Calculated properties

Task: estimate the PET-OMat-S (machine-learned potential) result for Cd2SeS (No. 115) (2 + 2 superlattice).
Answer: lattice thermal conductivity perpendicular to the c axis at room temperature 9.168 W/(m·K)